Computed values

r2SCAN run on Cd4ZnSc6Si (Amm2, No. 38) finished: cell volume = 492.8 Å³, number of atoms in the cell = 24
r2SCAN run on Zr2Zn3O7 (Cmc21, No. 36) finished: volume of the conventional unit cell = 550.1 Å³, number of formula units Z = 4
r2SCAN run on Ir2Rh3Nb3 (Pmmm, No. 47) finished: unit-cell volume = 121.6 Å³, number of formula units Z = 1, volume per atom = 15.20 Å³
PBEsol run on GaIn4P5 (R3m, No. 160) finished: cell volume V (hexagonal axes) = 729.9 Å³, number of formula units Z = 3
PBEsol run on NbTiC2 (R-3m, No. 166) finished: cell volume (hexagonal axes, Z = 3) = 125.5 Å³
WC run on KIF2 (P63/mmc) finished: conventional cell volume = 205.9 Å³, number of formula units Z = 2
SevenNet-0+D3(BJ) (machine-learned potential) run on YSI (Pmmn, No. 59) finished: cell volume (6 atoms) = 200.4 Å³, volume per atom = 33.40 Å³
r²SCAN+rVV10 run on RbTl2IrBr6 (Pmmn) finished: conventional cell volume (20 atoms) = 726.4 Å³, volume per atom = 36.32 Å³
r²SCAN+rVV10 run on AuCAs (P-1, No. 2) finished: unit-cell volume = 1169 Å³, number of atoms in the cell = 72
r²SCAN+rVV10 run on CsAsSe3 (P21, No. 4) finished: unit-cell volume = 333.0 Å³, number of formula units Z = 2, volume per atom = 33.30 Å³
PBEsol run on In8P7As (R3, No. 146) finished: unit cell volume (hexagonal axes) = 1121 Å³, number of formula units Z = 3
PBEsol run on La2Te (I4/mmm, No. 139) finished: volume of the conventional unit cell = 366.5 Å³, number of atoms in the cell = 12